r2SCAN+rVV10 predicts that KPbPSe₄ (P2₁/m) has a ΔE_hull of 0.0 meV/atom, a cohesive energy of the solid of 3.29 eV per atom, a crystal density of 4.91 g/cm³ and a formation enthalpy with spin-orbit coupling of -0.627 eV per atom.